First-principles data

According to r2SCAN+rVV10, Au (111) (Fm-3m)/CdZnTe2 (100) (P-4m2) [zincblende (110)] has a shortest distance across of 2.69 Å and an interface dipole of 0.533 eV.